Calculated properties

## rhombohedral ordered Sn0.25Ge0.75 (R3m)
SevenNet-l3i5 (machine-learned potential) results
volume: 26.3 Å³ per atom

## hexagonal MgCo6P4 (P-6m2)
r²SCAN results
width of the hyperbolic range of photon energy: 0.00 eV
chroma C*: 6
lightness L*: 76
redness a*: 1
yellowness b*: 6
share of sunlight that a flat surface absorbs: 49 %

## AgHgNiCl6 (Pc)
a test of r2SCAN+rVV10's magnetic order (no splitting calculated) results
mean altermagnetic splitting in HSE06: 0.000 eV

## baddeleyite-type TiO2 (P2_1/c)
DFT-LDA results
calculated band gap: 2.17 eV
measured: TiO2 (phase not stated): band gap 3.05 eV (at T above 800 K)

## tetragonal WMoCuAl5 (P4/mmm)
GGA-PBE results
volume: 14.8 Å³ per atom

## rhombohedral Sr3SnI8 (R-3m)
r²SCAN results
electronic permittivity: 3.97

## yellow-phase CsSnI3
r2SCAN+rVV10 with independent particles and HSE06's gap results
absorption coefficient at 589 nm: 0.00 per μm

## trigonal SrGaSnH (P3m1), (0001) in-plane biaxial strain of -0.8%
MACE-MPA-0 (machine-learned potential) results
lowest optical phonon at the zone centre (negative if imaginary): 101.9 cm⁻¹

## UTi2O6 (C2/m)
r2SCAN+rVV10 results
remark: the magnetic order is undecided
net moment: 0.22 μB per atom

## rhombohedral PbTiSb2 (R3m), -3.6% strain applied along the [0001] axis
GGA-PBE results
lowest optical phonon at the zone centre (negative if imaginary): 25.77 cm⁻¹

## Cs2FeF6 (I4/mmm)
GGA-PBE results
volume: 21.5 Å³ per atom

## orthorhombic RbBaGaBi2 (Cmc2_1)
r²SCAN results
volume: 41.1 Å³ per atom